Computed values

[PBEsol] CoFeGaRu in F-43m: cell volume per atom = 12.2 Å³/atom
[r2SCAN] NiPd2Tc3 in Pmmn: cell volume per atom = 13.7 Å³/atom